Q: What does r2SCAN give for Li₃ErY₂Se₆ [C2/m, #12]?
A: The electron effective mass along a is 0.42 mₑ, the effective mass of electrons along the crystallographic b axis is 0.43 mₑ and the electron effective mass perpendicular to the ab plane is 0.56 mₑ.

Q: What does r2SCAN+rVV10 give for Bi₂Se₃ [P2₁/m, #11]?
A: The B/G is 1.64, the longitudinal sound velocity is 2.62 km/s, the sound velocity v_T (shear mode) is 1.52 km/s, the average acoustic velocity is 1.68 km/s, the Θ_D is 160 K and the minimum phonon thermal conductivity is 0.32 W/(m K).
Experiment gives Bi2Se3 (R-3m) a Debye temperature of 182 K.

Q: What does r2SCAN give for Ca₃CdO₄ [R3̄m, #166]?
A: The static ε_r is 14.6.

Q: What does r2SCAN+U give for Ba₂YCr₃O₇ [Pmmm, #47]?
A: The effective hole mass along the crystallographic c axis is 0.53 mₑ, the hole effective mass along a is 2.3 mₑ and the hole effective mass along the b axis is 2.9 mₑ.

Task: estimate the r2SCAN+rVV10 with HSE06 band edges result for a Li-on-Sr substitution in Sr₂MgSb₂ [Cmc2₁, #36] (site 4a at 0 0.03 0, in the growth that favours it most).
Answer: formation energy at the VBM for charge state +1 2.12 eV, formation energy at the VBM for charge state 0 1.47 eV and formation energy at the VBM for charge state -1 1.52 eV

Task: estimate the r2SCAN result for ZrMoSi [Pnma, #62].
Answer: mean E_vac for a set of vacancies 2.86 eV

Task: estimate the r2SCAN result for SrPd₃Au₉ [C2/m, #12].
Answer: reflectance at 450 nm 49 %, reflectance at 550 nm 52 %, reflectance at 633 nm 56 % and reflectance at 650 nm 57 %

Task: estimate the r2SCAN result for K2CuP2O7 [P-421m].
Answer: electron density-of-states effective mass 25 mₑ, effective density of states in the conduction band at 300 K 3.1e+21 cm^-3, energy separation to the next conduction band of the same spin 3.11 eV, effective mass of holes 3.6 mₑ, valence-band density-of-states effective mass 7.1 mₑ and effective valence band density of states (300 K) 4.8e+20 cm^-3

Q: What does HSE06 give for Ba₃Re₂O₇ [Cmcm, #63]?
A: The magnetic moment per atom is 0.00 μB per atom.

Q: What does HSE06 give for amorphous lanthanum silicon oxynitride (Si/(La+Si) = 0.45, N/(N+O) = 0.29) (remark: a learned potential made the glass)?
A: The calculated electronic gap counting tail states is 4.082 eV.

Task: estimate the r2SCAN result for La₂ScIr₄Si₃ [P4̄m2, #115].
Answer: shear elastic modulus 63.4 GPa, Young's modulus (Y) 168 GPa, Poisson's coefficient ν 0.32, ρ 10.6 g/cm3, bulk modulus of elasticity 159 GPa and universal elastic anisotropy index 0.10

Task: estimate the r2SCAN result for Lu₄NiGa₁₂ [Im3̄m, #229].
Answer: shear elastic modulus 59.7 GPa, Young's modulus (Y) 147 GPa, Poisson's coefficient ν 0.23, ρ 8.97 g/cm3, bulk modulus of elasticity 90.0 GPa and universal elastic anisotropy index 0.01